Calculations on YLuCl6 (yttrium lutetium chloride) (space group Fm-3m, cubic) with PBEsol yield a conventional cell volume of 1101 Å³ and a number of atoms in the cell of 32.
With r2SCAN, we obtain for Sc2FeRh5B2 (space group P4/mbm) a conventional cell volume (Z = 2) of 261.8 Å³.
Calculations on NiIBr4 (space group C2/c, monoclinic) with r²SCAN+U+rVV10 yield a unit cell volume (24 atoms) of 740.4 Å³.
With vdW-DF2, we obtain for CaSbO3 (space group R-3) a unit cell volume (hexagonal axes) of 458.4 Å³, a number of atoms in the cell of 30 and a volume per atom of 15.28 Å³.
Calculations on Ti3Ir2Ge3 (titanium iridium germanide) (space group P-62m, hexagonal) with PBEsol yield a volume of the unit cell (8 atoms) of 124.1 Å³.
With PBEsol, we obtain for t-ZrO2 a unit cell volume (Z = 2) of 66.48 Å³.
Calculations on SnPb4S2Se3 (space group Imm2, orthorhombic) with HSE06 yield a unit cell volume (20 atoms) of 557.6 Å³.
Calculations on ordered MgGe0.5Si0.5O3 (space group Cc, monoclinic) with r2SCAN yield a cell volume of 419.2 Å³ and a number of atoms in the cell of 40.
With r2SCAN, we obtain for InAl2Sb3 (space group P3m1) a unit cell volume of 188.1 Å³, a number of atoms in the cell of 6 and a volume per atom of 31.35 Å³.
Calculations on cubic Pb2ScTaO6 (space group Fm-3m) with PBE yield a unit cell volume of 550.4 Å³ and a number of atoms in the cell of 40.
With LDA, we obtain for GaIn2P2As (space group P3m1) a volume of the conventional unit cell (6 atoms) of 142.8 Å³.
Calculations on Bi2CrInO6 (bismuth chromium indium oxide) (space group R3, rhombohedral) with HSE06 yield a volume of the unit cell (hexagonal axes, 30 atoms) of 397.1 Å³.
Calculations on LiTiOsSi (lithium titanium osmium silicide) (space group F-43m, cubic) with PBE yield a unit cell volume of 215.2 Å³ and a number of atoms in the cell of 16.
With PBEsol, we obtain for intermetallic V2Ir3Ag (space group P4/mmm, tetragonal) a unit cell volume of 84.91 Å³ and a number of formula units Z of 1.
Calculations on InAlCTe (space group R3m, rhombohedral) with PBEsol yield a unit cell volume (hexagonal axes) of 241.9 Å³ and a number of atoms in the cell of 12.
Calculations on AlSb (aluminum antimonide) with r²SCAN+rVV10 yield a unit cell volume (Z = 4) of 233.6 Å³ and a volume per atom of 29.20 Å³.
With HSE06, we obtain for Ba3Hf2ZrO9 (barium hafnium zirconium oxide) (space group P-3m1, trigonal) a unit-cell volume (Z = 1) of 219.1 Å³ and a volume per atom of 14.61 Å³.
Calculations on La2HfRh4Si3 (lanthanum hafnium rhodium silicide) (space group P-4m2, tetragonal) with BEEF-vdW yield a cell volume V of 187.9 Å³, a number of formula units Z of 1 and a volume per atom of 18.79 Å³.
Calculations on V6CO2 (space group P-31m, trigonal) with PET-MAD-S 1.6 (machine-learned potential) yield a unit cell volume (Z = 1) of 94.59 Å³.
With PBE, we obtain for CaCu3Ge4O12 (space group Im-3, cubic) a unit cell volume (Z = 2) of 393.2 Å³.
With r2SCAN, we obtain for TlAgSe2 (thallium silver selenide) (space group P-31m, trigonal) a unit cell volume (24 atoms) of 680.2 Å³.
Calculations on ordered Sn0.75Ge0.25Se2 (space group P-3m1, trigonal) with rev-vdW-DF2 yield a conventional cell volume (12 atoms) of 305.1 Å³.
With r2SCAN, we obtain for intermetallic Cu3Rh (space group Immm, orthorhombic) a unit-cell volume (8 atoms) of 97.20 Å³.
Calculations on NbMnAs (niobium manganese arsenide) (space group P-62m, hexagonal) with r2SCAN yield a volume of the unit cell of 136.3 Å³ and a number of atoms in the cell of 9.